Computed values

When ZrPdPtSiGe [C222] (2 + 2 superlattice) is calculated with PBEsol, the spectral reflectance at 589 nm is 50.08 %, the RI at 589 nm is 3.008, the absorption index k at 589 nm is 2.835, the RI at 193 nm is 1.853 and the absorption index k at 193 nm is 2.076.

We ran OFR2 on IrRh₆In [P4/mmm] (+3% uniaxial strain along [001]) and found that its spectral reflectance at 589 nm is 76.14 %, its RI at 589 nm is 2.445, its absorption index k at 589 nm is 5.396, its RI at 193 nm is 0.944 and its absorption index k at 193 nm is 1.787.

When Ag₂HgSnS₂Se₂ [Amm2] is calculated with B3PW91, the spectral reflectance at 589 nm is 24.52 %, the RI at 589 nm is 2.890, the RI at 193 nm is 2.179 and the absorption index k at 193 nm is 1.349.

We ran rev-vdW-DF2 on AsP₃ [R3m] (-1.5% biaxial strain in the (0001) plane) (remark: doubtful: it relaxed to a cell whose proportions differ from the given one's by over 8%) and found that its spectral reflectance at 589 nm is 39.09 %, its RI at 589 nm is 4.082, its absorption index k at 589 nm is 0.991, its RI at 193 nm is 1.275 and its absorption index k at 193 nm is 2.506.

We ran r2SCAN on SbTeSe₃ [P2₁/m] (at 3 GPa) (remark: doubtful: the cell's symmetry or starting geometry may have kept it from a lower structure) and found that its spectral reflectance at 589 nm is 43.19 %, its RI at 589 nm is 3.151, its absorption index k at 589 nm is 2.226, its RI at 193 nm is 1.155 and its absorption index k at 193 nm is 1.784.

When Mo2PtCo5 [Amm2] is calculated with r2SCAN, the spectral reflectance at 589 nm is 68.33 % and the RI at 193 nm is 1.069.

We ran r2SCAN on MoIr [R-3m] and found that its spectral reflectance at 589 nm is 67.15 % and its RI at 193 nm is 1.262.

We ran TPSS on SnBiTe₃ [P2₁/m] and found that its spectral reflectance at 589 nm is 54.87 %, its RI at 589 nm is 5.037, its absorption index k at 589 nm is 2.863, its RI at 193 nm is 0.814 and its absorption index k at 193 nm is 1.796.

We ran r2SCAN on Ga₂Al₃N₃P₂ [R3m] and found that its spectral reflectance at 589 nm is 20.86 %, its RI at 589 nm is 2.678, its absorption index k at 589 nm is 0.088, its RI at 193 nm is 2.444 and its absorption index k at 193 nm is 2.191.

We ran r2SCAN on Ca2TiBiO6 [R3] (on the lattice of Ca2SnBiO6) and found that its spectral reflectance at 589 nm is 18.57 %, its RI at 589 nm is 1.731, its absorption index k at 589 nm is 1.022, its RI at 193 nm is 1.934 and its absorption index k at 193 nm is 1.250.

We ran PBEsol on cubic SrTiO3 [Pm-3m] (remark: doubtful: two programs disagree under PBEsol) and found that its spectral reflectance at 589 nm is 21.79 % and its absorption index k at 193 nm is 0.660.